When YPtP in P-6m2 is calculated with r2SCAN, the total magnetic moment is 0.00 μB/formula unit.
We ran PBE on GdB5C in P4mm (remark: another spin order may be lower) and found that its total magnetic moment is 6.58 μB/formula unit.
We ran PBEsol on Fe2 O3 Pr2 Se2 in I4/mmm, no. 139 (remark: other calculations of this phase find no net moment) and found that its total magnetic moment is 10.72 μB/formula unit.
When Mn1 Sb2 Tb1 in P4/nmm, no. 129 is calculated with r2SCAN (remark: doubtful: the cell isn't fully relaxed; another spin order may be lower), the total magnetic moment is 6.21 μB/formula unit.
We ran r2SCAN on NaPt3H4 in Pm-3n and found that its total magnetic moment is 0.00 μB/formula unit.
We ran r2SCAN on N3 Np1 Sr1 in Ibam, no. 72 and found that its total magnetic moment is 0.00 μB/formula unit.
We ran r2SCAN+D4 on RbCr2Te4 in R-3m and found that its total magnetic moment is 0.00 μB/formula unit.
When B4 Fe5 Ni3 in Pm, no. 6 is calculated with LDA (remark: another spin order may be lower), the total magnetic moment is 9.24 μB/formula unit.
When F6 Ni1 Pt1 in P312, no. 149 is calculated with PBEsol (remark: another spin order may be lower), the total magnetic moment is 2.0 μB/formula unit.
When Hg1 Mg2 Se3 in Cmc2_1, no. 36 is calculated with r2SCAN+rVV10, the total magnetic moment is 0.00 μB/formula unit.
When double perovskite Sr2CrSbO6 in C2/m, no. 12 is calculated with HSE06 (remark: other calculations of this phase find no net moment), the total magnetic moment is 3.0 μB/formula unit.
We ran r2SCAN on Cs1 H1 in Cmcm, no. 63 and found that its total magnetic moment is 0.00 μB/formula unit.